Calculated properties

## Y6MnBr10 (P-1)
r²SCAN+rVV10 results
calculated minimum direct band gap: 0.31 eV